Calculated properties

| Compound | Symmetry | System | Method | Peak shear stress of the perfect crystal on (001) along the a axis [GPa] | Shear strain at peak stress [%] |
|---|---|---|---|---|---|
| Sc2TaOs5B2 | P4/mbm | plane: (0 0 1), along: 1 0 0 | DFT-r2SCAN | 21.2 | 18 |